Calculated properties

- Se3 Sn1 Sr1 (space group Pm-3m): PET-MAD-S 1.6 (machine-learned potential) cell volume V (5 atoms) 146.1 Å³, volume per atom 29.23 Å³